First-principles data

Pt3S3TeSe2 (Cm) was studied in PBEsol, where its shortest S–neighbor distance in the first coordination shell equals 2.352 Å and its longest S–X distance (X = first-shell neighbor) equals 2.444 Å.